First-principles data

According to r2SCAN, Ni2LaSi (No. 166) has a n(La 5d) per atom summed over filled states of 2.2, an occupied La 5d band center relative to the Fermi level of -2.43 eV, a n(La 4f) per atom summed over filled states of 0.2, an occupied La 4f band center relative to the Fermi level of -1.75 eV, a n(Ni 3d) per atom summed over filled states of 8.9 and an occupied Ni 3d band center relative to the Fermi level of -2.16 eV.
At the r2SCAN+rVV10 level, Au6Rb4Se3S2 (No. 157) shows a n(Rb 4p) per atom summed over filled states of 6.0, a centroid of the occupied Rb 4p PDOS (E_VBM = 0) of -10.74 eV, a n(Au 5d) per atom summed over filled states of 9.6, a centroid of the occupied Au 5d PDOS (E_VBM = 0) of -3.16 eV, a n(Se 4p) per atom summed over filled states of 4.9 and a centroid of the occupied Se 4p PDOS (E_VBM = 0) of -1.91 eV.
According to r2SCAN, BaZnBe2B2O6F2 (No. 147) has a n(Ba 5p) per atom summed over filled states of 5.9, a centroid of the occupied Ba 5p PDOS (E_VBM = 0) of -10.24 eV, a n(Zn 3d) per atom summed over filled states of 10, a centroid of the occupied Zn 3d PDOS (E_VBM = 0) of -3.56 eV, a n(B 2p) per atom summed over filled states of 1.1 and a centroid of the occupied B 2p PDOS (E_VBM = 0) of -4.46 eV.
At the r2SCAN level, Ce2AmN3 (Immm) shows a n(Am 5f) per atom summed over filled states of 6.4, an occupied Am 5f band center relative to the Fermi level of -0.83 eV, a n(N 2p) per atom summed over filled states of 3.9 and an occupied N 2p band center relative to the Fermi level of -2.89 eV.